First-principles data

| Formula | Space group | experiment | Theory | Result |
|---|---|---|---|---|
| ordered Ta0.5Nb0.5Mn2 | P-3m1 | - | r2SCAN + spin-orbit coupling | magnetic anisotropy energy density 2.94 MJ/m³; MCA energy 0.40 meV per magnetic atom |
| NiFe | I41/amd | NiFe (L1_0, P4/mmm): magnetic anisotropy constant 1.3 MJ/m³ (298 K); NiFe (fcc, Fm-3m): saturation magnetisation 1.6 T | r2SCAN + spin-orbit coupling | magnetic anisotropy energy density -1.14 MJ/m³; MCA energy -0.080 meV per magnetic atom; total spin magnetisation (μ₀M_spin) 1.90 T |
| Pb4Fe3O8Cl | P4/mmm | - | r2SCAN + spin-orbit coupling | magnetic anisotropy energy density -1.06 MJ/m³; MCA energy -0.52 meV per magnetic atom |
| NiPt3 | Imm2 | - | r2SCAN + spin-orbit coupling | magnetic anisotropy energy density 2.36 MJ/m³; MCA energy 0.85 meV per magnetic atom; magnetic anisotropy field H_K 15 T; magnetic hardness parameter √(K/(μ₀M_s²)) 4.49; upper bound on (BH)_max 29 kJ/m³; total spin magnetisation (μ₀M_spin) 0.38 T |
| Pd2Fe | Immm | - | r2SCAN + spin-orbit coupling | magnetic anisotropy energy density 1.05 MJ/m³; MCA energy 0.28 meV per magnetic atom; magnetic anisotropy field H_K 2.5 T; magnetic hardness parameter √(K/(μ₀M_s²)) 1.09; upper bound on (BH)_max 221 kJ/m³; total spin magnetisation (μ₀M_spin) 1.05 T |
| HfCr2Al4 | I4/mmm | - | r2SCAN + spin-orbit coupling | magnetic anisotropy energy density -2.02 MJ/m³; MCA energy -0.69 meV per magnetic atom |
| MnNaRb2F6 | I4/mmm | - | r2SCAN + spin-orbit coupling | magnetic anisotropy energy density 0.79 MJ/m³; MCA energy 0.74 meV per magnetic atom; magnetic anisotropy field H_K 6.4 T; magnetic hardness parameter √(K/(μ₀M_s²)) 3.21; upper bound on (BH)_max 19 kJ/m³; total spin magnetisation (μ₀M_spin) 0.31 T |
| CrInK2F6 | Pmmn | - | r2SCAN + spin-orbit coupling | magnetic anisotropy energy density 0.0025 MJ/m³; MCA energy 0.0028 meV per magnetic atom; total spin magnetisation (μ₀M_spin) 0.19 T |
| Mn2NbB4 | Immm | - | r2SCAN + spin-orbit coupling | magnetic anisotropy energy density 0.66 MJ/m³; MCA energy 0.13 meV per magnetic atom; magnetic anisotropy field H_K 1.9 T; magnetic hardness parameter √(K/(μ₀M_s²)) 1.05; upper bound on (BH)_max 151 kJ/m³; total spin magnetisation (μ₀M_spin) 0.87 T |
| FeLa3SrLiO8 | Amm2 | - | r2SCAN + spin-orbit coupling | magnetic anisotropy energy density 0.92 MJ/m³ |
| WRhCr2O8 | Cmmm | - | r2SCAN + spin-orbit coupling | magnetic anisotropy energy density 0.56 MJ/m³; MCA energy 0.22 meV per magnetic atom |
| CrKS2 | R-3m | - | r2SCAN + spin-orbit coupling | magnetic anisotropy energy density -0.043 MJ/m³; MCA energy -0.022 meV per magnetic atom; total spin magnetisation (μ₀M_spin) 0.43 T |
| Ni5Ca | Imma | - | r2SCAN + spin-orbit coupling | magnetic anisotropy energy density 1.07 MJ/m³; MCA energy 0.11 meV per magnetic atom; magnetic anisotropy field H_K 7.2 T; magnetic hardness parameter √(K/(μ₀M_s²)) 3.10; upper bound on (BH)_max 28 kJ/m³; total spin magnetisation (μ₀M_spin) 0.37 T |
| Ru5FeV6 | Immm | - | r2SCAN + spin-orbit coupling | magnetic anisotropy energy density 0.032 MJ/m³; MCA energy 0.0046 meV per magnetic atom; total spin magnetisation (μ₀M_spin) 0.06 T |
| MnLiRbBr4 | P21/m | - | r2SCAN + spin-orbit coupling | magnetic anisotropy energy density 0.025 MJ/m³; MCA energy 0.034 meV per magnetic atom |
| Mn2IBr2F | P3m1 | - | r2SCAN + spin-orbit coupling | magnetic anisotropy energy density -0.76 MJ/m³; MCA energy -0.34 meV per magnetic atom |
| MnNaRbCl4 | P21/m | - | r2SCAN + spin-orbit coupling | magnetic anisotropy energy density 0.025 MJ/m³; MCA energy 0.030 meV per magnetic atom |
| MnZnTe2 | R3m | - | r2SCAN + spin-orbit coupling | magnetic anisotropy energy density 0.093 MJ/m³; MCA energy 0.069 meV per magnetic atom |
| LiCrP2Se6 | C2 | - | r2SCAN + spin-orbit coupling | magnetic anisotropy energy density 0.054 MJ/m³; MCA energy 0.077 meV per magnetic atom; total spin magnetisation (μ₀M_spin) 0.15 T |
| Ga2CoMn3V2 | R3m | - | r2SCAN + spin-orbit coupling | magnetic anisotropy energy density -0.53 MJ/m³; MCA energy -0.059 meV per magnetic atom; total spin magnetisation (μ₀M_spin) 0.84 T |
| RhSrF6 | R-3 | - | r2SCAN + spin-orbit coupling | magnetic anisotropy energy density -7.02 MJ/m³; MCA energy -5.4 meV per magnetic atom; total spin magnetisation (μ₀M_spin) 0.09 T |
| RuMn3Nb2 | P63/mmc | - | r2SCAN + spin-orbit coupling | magnetic anisotropy energy density 0.25 MJ/m³; MCA energy 0.047 meV per magnetic atom |
| AgPd6Cr | P4/mmm | - | r2SCAN + spin-orbit coupling | magnetic anisotropy energy density -0.48 MJ/m³; MCA energy -0.36 meV per magnetic atom |
| GeV4Se8 | I-4m2 | - | r2SCAN + spin-orbit coupling | magnetic anisotropy energy density 0.12 MJ/m³; magnetic anisotropy field H_K 0.97 T; magnetic hardness parameter √(K/(μ₀M_s²)) 1.23; upper bound on (BH)_max 20 kJ/m³; total spin magnetisation (μ₀M_spin) 0.32 T |